Computed values

With r²SCAN, we obtain for CaCu8In3 (space group R3m) a cell volume (hexagonal axes) of 543.2 Å³, a number of atoms in the cell of 36 and a volume per atom of 15.09 Å³. With GGA-PBE, we obtain for Pd3Bi2Se2 (space group C2/m) a volume of the unit cell of 637.1 Å³ and a number of atoms in the cell of 28. With revPBE+D3(BJ), we obtain for HgTe (space group F-43m) a cell volume of 278.5 Å³ and a number of formula units Z of 4. With r²SCAN, we obtain for In3Al2GaN5As (space group Cm) a unit cell volume of 353.7 Å³ and a number of formula units Z of 2. With GGA-PBE, we obtain for L12 Fe3Pt (space group Pm-3m) a conventional cell volume of 52.11 Å³ and a number of atoms in the cell of 4. Calculations on GeNb3S6 (space group P63/mcm) with r²SCAN yield a cell volume V (20 atoms) of 396.4 Å³ and a volume per atom of 19.82 Å³. With r²SCAN, we obtain for YMnNi (space group Pnma) a conventional cell volume of 218.5 Å³ and a number of atoms in the cell of 12. Calculations on AsSe2 (space group P21) with r2SCAN+rVV10 yield a unit cell volume of 303.2 Å³, a number of formula units Z of 4 and a volume per atom of 25.27 Å³.